DFT results

| formula | space group | system | functional | remark | result |
|---|---|---|---|---|---|
| AuIn2 with 1/7 substitution of Au atoms by Zn and 6/14 substitution of In atoms by Bi | - | - | r²SCAN | it fails the test of stability | volumetric change from elements to compound 0.481 %; formation enthalpy -0.114 eV/atom; ΔE vs. competing phases 0.089 eV/atom |
| Zr5Pb3Se | P63/mcm | - | r²SCAN | - | energy above the hull (EAH) 0.0 meV atom⁻¹; cohesive energy 5.06 eV per atom; DOS at the Fermi level 0.35 per eV per atom; γ_bare 7.56 mJ/(mol K²); mass density 9.55 g cm⁻³; heat of formation with spin-orbit effects included -0.692 eV per atom |
| CrFe2Al | P4/mmm | (110) surface plane, 5.9 Å thin film | PBEsol+DMFT | - | Sommerfeld parameter γ 15.140 mJ/(mol K²) |
| YPdAl6 | P4/mmm | - | r²SCAN | - | energy above the hull (EAH) 50 meV atom⁻¹; cohesive energy 4.19 eV per atom; DOS at the Fermi level 0.19 per eV per atom; γ_bare 3.60 mJ/(mol K²); mass density 3.96 g cm⁻³ |
| BaAg2S2 | I4/mmm | - | r²SCAN | - | S_vib at 50 K 45.0 J/(mol K); S_vib at 100 K 100.0 J/(mol K); S_vib at 200 K 174.5 J/(mol K); S_vib at 298 K 222.0 J/(mol K); S_vib at 600 K 307.5 J/(mol K); S_vib at 1000 K 370.5 J/(mol K) |
| Hf2Pd2Ga3 | C2/m | - | r²SCAN | - | energy above the hull (EAH) 77 meV atom⁻¹; cohesive energy 4.82 eV per atom; DOS at the Fermi level 0.33 per eV per atom; γ_bare 5.39 mJ/(mol K²); mass density 11.09 g cm⁻³; heat of formation with spin-orbit effects included -0.607 eV per atom |
| HfTi5Sn3 | P63/mcm | - | r²SCAN | - | energy above the hull (EAH) 30 meV atom⁻¹; cohesive energy 4.77 eV per atom; DOS at the Fermi level 0.10 per eV per atom; γ_bare 2.16 mJ/(mol K²); mass density 7.61 g cm⁻³; heat of formation with spin-orbit effects included -0.376 eV per atom |
| CuGa2 | - | - | r²SCAN | - | volumetric change from elements to compound -8.57 %; formation enthalpy -22.68 kJ/mol; ΔE vs. competing phases -6.3 kJ/mol; tensile modulus 113 GPa; inverse volume compressibility 95 GPa; isotropic shear modulus G 43 GPa |
| Ta3Nb2CN4 | P-6m2 | - | PBEsol+DMFT | - | Sommerfeld parameter γ 5.68 mJ/(mol K²) |
| amorphous W0.63Ti0.19Al0.18 | - | - | r²SCAN | a learned potential made the glass; some cells are partly ordered | DOS at the Fermi level 0.69 per eV per atom; band-structure Sommerfeld coefficient γ_band 1.9 ×10⁻⁴ k_B/K per atom |
| MgSc2S4 | Fd-3m | - | r²SCAN | - | S_vib at 50 K 10.5 J/(mol K); S_vib at 100 K 44.8 J/(mol K); S_vib at 200 K 121.1 J/(mol K); S_vib at 298 K 179.9 J/(mol K); S_vib at 600 K 294.7 J/(mol K); S_vib at 1000 K 382.2 J/(mol K) |
| ScSn5 | Cmmm | - | r²SCAN | - | energy above the hull (EAH) 173 meV atom⁻¹; cohesive energy 3.45 eV per atom; DOS at the Fermi level 0.59 per eV per atom; γ_bare 8.40 mJ/(mol K²); mass density 6.90 g cm⁻³; heat of formation with spin-orbit effects included -0.061 eV per atom |
| MoRu4Co | P-6m2 | (11-20) surface plane, 4.0 Å thin film | PBEsol+DMFT | - | Sommerfeld parameter γ 71.88 mJ/(mol K²) |
| Nb3Mo3Al2 | R32 | in the W3Mo3Al2 lattice | PBEsol+DMFT | - | Sommerfeld parameter γ 18.712 mJ/(mol K²) |
| FeCoIr2 | I-4m2 | - | r²SCAN | - | energy above the hull (EAH) 101 meV atom⁻¹; cohesive energy 5.93 eV per atom; DOS at the Fermi level 0.88 per eV per atom; γ_bare 8.32 mJ/(mol K²); mass density 16.06 g cm⁻³; heat of formation with spin-orbit effects included -0.027 eV per atom |
| NiAg2Cu4 | R3m | - | PBEsol+DMFT | - | Sommerfeld parameter γ 11.284 mJ/(mol K²) |